DFT-PBEsol predicts that TaVNb2O10 (Cm) has a volume of the conventional unit cell (Z = 2) of 369.1 Å³. DFT-r2SCAN gives Nb$_{2}$RuAu (P4/mmm, tetragonal) a cell volume V of 66.56 Å³ and a number of atoms in the cell of 4. DFT-PBE gives GaAlO$_{3}$ (R$\bar{3}$, rhombohedral) a unit-cell volume (hexagonal axes) of 282.0 Å³ and a number of atoms in the cell of 30. DFT-r2SCAN gives LaCoAl$_{4}$ (Pmma, orthorhombic) a cell volume V (12 atoms) of 217.1 Å³ and a volume per atom of 18.09 Å³.